r2SCAN run on Sc2ZrIn3 (space group P4/mmm) finished: unit cell volume = 132.7 Å³, number of formula units Z = 1
r2SCAN run on Ba12La7ScTi8Nb8O60 (space group P3m1) finished: volume of the unit cell (96 atoms) = 1289 Å³, volume per atom = 13.43 Å³
HSE06 run on CsAuO (space group Cmcm) finished: cell volume (Z = 4) = 383.6 Å³
r2SCAN run on PdHf2Sb3 (space group P-4m2) finished: unit cell volume (6 atoms) = 132.7 Å³
PBE run on YScSeS (space group P63mc) finished: conventional cell volume = 166.7 Å³, number of atoms in the cell = 8, volume per atom = 20.84 Å³
r2SCAN run on NpOsSi (space group Pnma) finished: unit-cell volume = 214.1 Å³, number of formula units Z = 4
PBE+U run on HgMnGaF6 (space group P321) finished: cell volume V (27 atoms) = 401.2 Å³
HSE06+D3 run on GaTlAgNaPo4 (space group I-4) finished: cell volume V = 568.0 Å³, number of atoms in the cell = 16
PBE run on Nb3CrCo2B (space group Fd-3m) finished: unit-cell volume (Z = 16) = 1529 Å³, volume per atom = 13.65 Å³
r2SCAN run on Mg2CuGe (space group F-43m) finished: volume of the conventional unit cell = 271.2 Å³, number of atoms in the cell = 16
HSEsol run on Ti7VO8(SO4)8 (space group P1) finished: unit-cell volume = 732.5 Å³, number of formula units Z = 1, volume per atom = 13.08 Å³
PBE run on BaNaAs (space group P6_3/mmc) finished: conventional cell volume (Z = 2) = 184.5 Å³
optB88-vdW run on Zn6SSe5 (space group R3) finished: unit cell volume (hexagonal axes, Z = 3) = 842.6 Å³
PBEsol run on rock-salt InN (space group Fm-3m) finished: unit cell volume = 99.96 Å³, number of formula units Z = 4
SevenNet-0 (machine-learned potential) run on RuH (space group Fm-3m) finished: cell volume (8 atoms) = 67.86 Å³
PET-OMat-S (machine-learned potential) run on ordered Cd0.5Zn0.5Se (space group P-4m2) finished: unit-cell volume (4 atoms) = 106.5 Å³, volume per atom = 26.62 Å³
r2SCAN run on VMo2Te4 (space group P-1) (remark: doubtful) finished: unit-cell volume (7 atoms) = 166.2 Å³
PBEsol run on InCu2 (space group C2/m) finished: cell volume V (12 atoms) = 177.1 Å³
LDA run on CuNiMg2 (space group Fm-3m) finished: volume of the conventional unit cell = 219.1 Å³, number of atoms in the cell = 16, volume per atom = 13.70 Å³
MACE-MPA-0 (machine-learned potential) run on HfTiSi2 (space group Pmmm) finished: cell volume (4 atoms) = 63.97 Å³, volume per atom = 15.99 Å³
LDA run on SrSbNO2 (space group I4/mcm) finished: unit cell volume (Z = 4) = 260.6 Å³
r2SCAN run on LiMg2Si (space group Fm-3m) finished: unit cell volume = 284.0 Å³, number of atoms in the cell = 16
PBEsol run on Al5IrTi2 (space group C222) finished: unit-cell volume (16 atoms) = 240.7 Å³, volume per atom = 15.04 Å³
PBEsol run on Al6CuLi3Ni2Y6 (space group P-6) finished: unit cell volume = 347.2 Å³, number of atoms in the cell = 18